DFT-HSE06 run on ScTiAu4Al2 (space group No. 123) (remark: without LO-TO splitting) finished: top zone-centre optical mode = 279 1/cm
DFT-r2SCAN run on Tb3Si2S8I (space group No. 15) (remark: without LO-TO splitting) finished: top zone-centre optical mode = 577 1/cm
DFT-HSE06 run on SnCdS2 (space group R-3m), on the lattice of SnHgS2 (remark: doubtful: it relaxed to a cell whose proportions differ from the given one's by over 8%; without LO-TO splitting) finished: top zone-centre optical mode = 349 1/cm
DFT-PBEsol run on LaAg2Al2 (space group I4/mmm) (remark: without LO-TO splitting) finished: top zone-centre optical mode = 344 1/cm